DFT results

CrKO7V2 [P2/c, No. 13], at 300 K by r2SCAN+U -> cubic forces at classical thermal displacements percent of harmonic 15, four phonon percent of heat carrying phonons scattering 11, tunnelling percent of conductivity 10
MnS3Sn [Pnma, No. 62], at 300 K by r2SCAN+rVV10 -> cubic forces at classical thermal displacements percent of harmonic 20, four phonon percent of heat carrying phonons scattering 15, tunnelling percent of conductivity 10
CoF6NiZn [P-31c, No. 163], at 300 K by r2SCAN+U -> cubic forces at classical thermal displacements percent of harmonic 21, four phonon percent of heat carrying phonons scattering 6, tunnelling percent of conductivity 8
MnS6Sc2Zr [R3, No. 146], at 600 K by r2SCAN -> cubic forces at classical thermal displacements percent of harmonic 27, four phonon percent of heat carrying phonons scattering 13, tunnelling percent of conductivity 28